First-principles data

Compound & Symmetry & System & Method & Result \\
\hline
hexagonal S1 Ti1 & P-6m2 & +1.6% biaxial strain in the (11-20) plane & DFT-PBEsol & near-Fermi-level density of states (DOS, window half-width ≈ 0.2 eV) 0.173 states/eV per atom; average Fermi velocity 2.121 10⁵ m/s; strain energy per atom 7.343 meV per atom; mean in-plane stress (negative in compression) 5.155 GPa \\
Ir2Ni & P-3m1 & - & N12 & near-Fermi-level density of states (DOS, window half-width ≈ 0.2 eV) 1.290 states/eV per atom; average Fermi velocity 3.957 10⁵ m/s \\
N1 Th1 & - & (001) thin film, about 13 Å thick & DFT-HSE06 & near-Fermi-level density of states (DOS, window half-width ≈ 0.2 eV) 0.349 states/eV per atom \\
ZrSi2 & Cmcm & at 10 GPa & DFT-PBEsol & near-Fermi-level density of states (DOS, window half-width ≈ 0.2 eV) 0.192 states/eV per atom \\
cubic Co1 La3 Sn1 & Pm-3m & -1.6% biaxial strain in the (111) plane & r2SCAN+rVV10 & near-Fermi-level density of states (DOS, window half-width ≈ 0.2 eV) 0.672 states/eV per atom \\
cubic Hf4 O1 & Pm-3m & - & TASK & near-Fermi-level density of states (DOS, window half-width ≈ 0.2 eV) 0.513 states/eV per atom \\
orthorhombic Ca1 Ge2 Sc1 & Amm2 & on the lattice of YScGe2 & AM05 & near-Fermi-level density of states (DOS, window half-width ≈ 0.2 eV) 0.604 states/eV per atom; average Fermi velocity 3.649 10⁵ m/s \\
tetragonal Hf2 Ir1 Ta1 & P4/mmm & - & DFT-PBEsol & near-Fermi-level density of states (DOS, window half-width ≈ 0.2 eV) 0.868 states/eV per atom; average Fermi velocity 3.876 10⁵ m/s; free-carrier plasma energy averaged over all directions 4.969 eV; Drude plasma frequency for light polarized in the basal plane 5.540 eV; ħω_p,c 3.565 eV; directionally averaged resistivity–mean free path product 9.775 10⁻¹⁶ Ω m² \\